With r2SCAN meta-GGA, we obtain for a neutral missing B atom in tau-Ni₂₀AlB₁₄ (at (0.19, 0.19, 0.19), Wyckoff 32f, μ_B at the B-rich limit) a formation energy before geometry optimization of 0.21 eV and a change in total magnetization of 0.0 μ_B.